First-principles data

monoclinic CaSc<sub>2</sub>Te<sub>4</sub> [P2/m] by r²SCAN+rVV10 shifted to the HSE06 gap -> computed blueshift of the absorption onset from the bandgap 0.93 eV, lowest photon energy with direct absorption coefficient α<sub>dir</sub> ≥ 10 μm⁻¹ 2.09 eV, direct-transition absorption coefficient α(589 nm) 11 per μm, ideal solar conversion efficiency of a 0.5 micron thick PV cell without phonon-assisted absorption 12.4 %
tetragonal Ba<sub>2</sub>CuAmO<sub>6</sub> [I4/mmm] by r²SCAN shifted to the HSE06 gap -> computed blueshift of the absorption onset from the bandgap 0.04 eV, lowest photon energy with direct absorption coefficient α<sub>dir</sub> ≥ 10 μm⁻¹ 2.02 eV, direct-transition absorption coefficient α(589 nm) 9.7 per μm, ideal solar conversion efficiency of a 0.5 micron thick PV cell without phonon-assisted absorption 21.8 %
monoclinic Ba<sub>2</sub>NbVS<sub>6</sub> [C2/m] by r²SCAN shifted to the HSE06 gap -> computed blueshift of the absorption onset from the bandgap 0.24 eV, lowest photon energy with direct absorption coefficient α<sub>dir</sub> ≥ 10 μm⁻¹ 1.61 eV, direct-transition absorption coefficient α(589 nm) 27 per μm, ideal solar conversion efficiency of a 0.5 micron thick PV cell without phonon-assisted absorption 26.6 %
monoclinic Ba<sub>6</sub>Sn<sub>2</sub>N [P2<sub>1</sub>/c] by r²SCAN shifted to the HSE06 gap -> computed blueshift of the absorption onset from the bandgap 0.09 eV, lowest photon energy with direct absorption coefficient α<sub>dir</sub> ≥ 10 μm⁻¹ 1.07 eV, direct-transition absorption coefficient α(589 nm) 48 per μm, ideal solar conversion efficiency of a 0.5 micron thick PV cell without phonon-assisted absorption 10.6 %
Rb3TlU2Te6 [C2/m] by r²SCAN+rVV10 shifted to the HSE06 gap -> computed blueshift of the absorption onset from the bandgap 0.11 eV, lowest photon energy with direct absorption coefficient α<sub>dir</sub> ≥ 10 μm⁻¹ 2.27 eV, direct-transition absorption coefficient α(589 nm) 8.8 per μm, ideal solar conversion efficiency of a 0.5 micron thick PV cell without phonon-assisted absorption 29.6 %
trigonal MgPtPuO<sub>6</sub> [P-31c] by r²SCAN shifted to the HSE06 gap -> computed blueshift of the absorption onset from the bandgap 0.03 eV, lowest photon energy with direct absorption coefficient α<sub>dir</sub> ≥ 10 μm⁻¹ 2.36 eV, direct-transition absorption coefficient α(589 nm) 0.00 per μm, ideal solar conversion efficiency of a 0.5 micron thick PV cell without phonon-assisted absorption 12.7 %
YVO3 [P63cm] by r²SCAN+U shifted to the HSE06 gap -> computed blueshift of the absorption onset from the bandgap 0.04 eV, lowest photon energy with direct absorption coefficient α<sub>dir</sub> ≥ 10 μm⁻¹ 3.01 eV, direct-transition absorption coefficient α(589 nm) 0.00 per μm, ideal solar conversion efficiency of a 0.5 micron thick PV cell without phonon-assisted absorption 14.7 %
C5H5N5O5 [C2/c] by r²SCAN+rVV10 shifted to the HSE06 gap -> computed blueshift of the absorption onset from the bandgap 0.07 eV, direct-transition absorption coefficient α(589 nm) 0.00 per μm, ideal solar conversion efficiency of a 0.5 micron thick PV cell without phonon-assisted absorption 15.3 %
monoclinic BiAcTl2S4 [P2/m, No. 10] by r²SCAN+rVV10 shifted to the HSE06 gap -> computed blueshift of the absorption onset from the bandgap 0.60 eV, lowest photon energy with direct absorption coefficient α<sub>dir</sub> ≥ 10 μm⁻¹ 2.59 eV, direct-transition absorption coefficient α(589 nm) 2.4 per μm, ideal solar conversion efficiency of a 0.5 micron thick PV cell without phonon-assisted absorption 17.3 %
monoclinic Ga<sub>3</sub>O<sub>3</sub>N [Pm] by r²SCAN shifted to the HSE06 gap -> computed blueshift of the absorption onset from the bandgap 0.62 eV, lowest photon energy with direct absorption coefficient α<sub>dir</sub> ≥ 10 μm⁻¹ 4.71 eV, direct-transition absorption coefficient α(589 nm) 0.00 per μm, ideal solar conversion efficiency of a 0.5 micron thick PV cell without phonon-assisted absorption 3.0 %
trigonal PbRhTeO<sub>6</sub> [P-31c] by r²SCAN shifted to the HSE06 gap -> computed blueshift of the absorption onset from the bandgap 0.01 eV, lowest photon energy with direct absorption coefficient α<sub>dir</sub> ≥ 10 μm⁻¹ 1.52 eV, direct-transition absorption coefficient α(589 nm) 12 per μm, ideal solar conversion efficiency of a 0.5 micron thick PV cell without phonon-assisted absorption 32.8 %
triclinic C<sub>24</sub>H<sub>26</sub>N<sub>2</sub>O<sub>2</sub>Si<sub>2</sub> [P-1] by r²SCAN+rVV10 shifted to the HSE06 gap -> computed blueshift of the absorption onset from the bandgap 0.21 eV, lowest photon energy with direct absorption coefficient α<sub>dir</sub> ≥ 10 μm⁻¹ 3.36 eV, direct-transition absorption coefficient α(589 nm) 0.00 per μm